formula & symmetry & system & method & remark & work function φ [eV] & measured \\
\hline
Hf2Ta2Al3 & P6/mmm & (10-11) surface, ending in 2 Al over Ta & DFT-r2SCAN & - & 4.3 & - \\
V6Mo & - & (100) film, about 9 Å thick ({332} on the underlying cubic axes), with Ta for the outermost V & DFT-HSE06 & - & 3.7 & - \\
Mn3Co & I4/mmm & (001) slab, top layer Co, then Mn & DFT-r2SCAN & - & 3.6 & - \\
TaAuAl & P4/nmm & (001) surface, 8.7 Å film & TASK & doubtful & 3.9 & - \\
CoPt4Cu5 & P-1 & (100) surface, 8.5 Å film & DFT-PBEsol & - & 5.1 & - \\
Pr2Dy3Si4 & P21/c & (30-2) surface & DFT-r2SCAN & - & 3.3 & - \\
rock-salt vanadium mononitride & - & (100) slab & DFT-r2SCAN & - & 3.6 & VN (Fm-3m): work function = 3.56 eV \\
TaMn2B4 & Immm & (011) slab, top layer a half layer of Ta, then Mn & DFT-r2SCAN & - & 4.1 & - \\